Simulation summary

- nickel germanide Ni19Ge12 in No. 5, evaluated at temperature T = 300 K: DFT (r2SCAN) median mean free path Λ of thermal energy carriers 6.2 nm, median v_g of heat-carrying phonons 2.3 km s⁻¹, median lifetime of the phonons responsible for heat conduction 2.6 ps
- Sr2ZnWO6 (strontium zinc tungstate) in No. 87: DFT (r2SCAN) crystal density 6.92 g/cm³, energy relative to competing phases -4 meV per atom, energy of cohesion 5.72 eV/atom
- KHf(CO3)(PO4) in No. 4: DFT (r2SCAN) electronic band gap at the r2SCAN level without SOC 5.58 eV
- intermetallic BaAu9Bi2 in No. 166: DFT (r2SCAN) electronic DOS at the Fermi energy 0.34 per eV per atom
- copper iridium oxide CuIr2O6 in No. 65: DFT (r2SCAN) atomic volume 10 Å³ per atom
- strontium thulium rhenium oxide Sr2TmReO6 in No. 225: DFT (r2SCAN) bulk elastic modulus 165 GPa
- Tl (0001)/ML MoSe2 contact: r2SCAN+rVV10 with HSE06 band edges (remark: this method failed a lab check: a barrier's change between two contacts, against spectra) Schottky barrier to the conduction band 0.335 eV, Schottky barrier to the valence band 1.47 eV
- intermetallic Nb2CuSn in No. 123: DFT (PBEsol) lowest Γ-point phonon frequency excluding acoustic modes (imaginary reported as negative) 126.9 cm⁻¹, phonon contribution to the basal-plane electrical resistivity at 300 K 14.76 μΩ·cm, e-ph resistivity at 300 K (I ∥ c) 18.24 μΩ·cm, electron mean free path λ (300 K) 8.657 nm
- niobium bismuth sulfide Nb2BiS6 in No. 12: PBEsol+DMFT max. long-lived d moment (PM state) 0.000 μ_B, highest instantaneous on-site magnetic moment of the d electrons 1.659 μ_B, quasiparticle mass enhancement 1/Z 1.068
- InGa3N4 in Pmn21, (110) surface: DFT (r2SCAN) surface energy γ 1.8 J/m2
- intermetallic NiCu2In4 in No. 166, (0001)-plane biaxial strain: +1%: DFT (r2SCAN) lowest Γ-point phonon frequency excluding acoustic modes (imaginary reported as negative) 71.85 cm⁻¹
- intermetallic ScZrRuIr in No. 216: DFT (r2SCAN) (remark: metallic, and in good metals electrons carry most of the heat) electronic thermal conductivity κ_e at 300 K estimated using the Wiedemann-Franz law 49 W/(m K), B/G 2.13, longitudinal elastic wave velocity (v_l) 5.38 km s⁻¹, shear wave velocity 2.89 km s⁻¹, Debye sound velocity v_D 3.23 km s⁻¹, θ_Debye 374 K, minimum lattice thermal conductivity 0.94 W/(m K)